Simulation summary

Gd2 O5 Pd2 (P4_2/m); DFT (r2SCAN); vibrational contribution to the entropy at 50 K 16.2 J/(mol K); vibrational contribution to the entropy at 100 K 55.8 J/(mol K); vibrational contribution to the entropy at 200 K 135.9 J/(mol K); vibrational contribution to the entropy at 298 K 201.6 J/(mol K); vibrational contribution to the entropy at 600 K 340.2 J/(mol K); vibrational contribution to the entropy at 1000 K 450.0 J/(mol K)
Cu2 Fe3 O8 Se2 Sr4 (I4/mmm); DFT (r2SCAN); vibrational contribution to the entropy at 50 K 49 J/(mol K); vibrational contribution to the entropy at 100 K 163 J/(mol K); vibrational contribution to the entropy at 200 K 369 J/(mol K); vibrational contribution to the entropy at 298 K 522 J/(mol K); vibrational contribution to the entropy at 600 K 826 J/(mol K); vibrational contribution to the entropy at 1000 K 1062 J/(mol K)
B3 Bi1 Ni1 O7 (Aem2); r²SCAN+U; vibrational contribution to the entropy at 50 K 10 J/(mol K); vibrational contribution to the entropy at 100 K 34 J/(mol K); vibrational contribution to the entropy at 200 K 91 J/(mol K); vibrational contribution to the entropy at 298 K 150 J/(mol K); vibrational contribution to the entropy at 600 K 300 J/(mol K); vibrational contribution to the entropy at 1000 K 437 J/(mol K)
K3(CO3)F (R-3c); DFT (r2SCAN); vibrational contribution to the entropy at 50 K 23.2 J/(mol K); vibrational contribution to the entropy at 100 K 75.2 J/(mol K); vibrational contribution to the entropy at 200 K 159.2 J/(mol K); vibrational contribution to the entropy at 298 K 217.6 J/(mol K); vibrational contribution to the entropy at 600 K 334.4 J/(mol K); vibrational contribution to the entropy at 1000 K 428.8 J/(mol K)